DFT results

Calculations on WCu3 in P63/mmc with vdW-DF3-opt2 yield a ΔH_f of 0.4 eV per atom.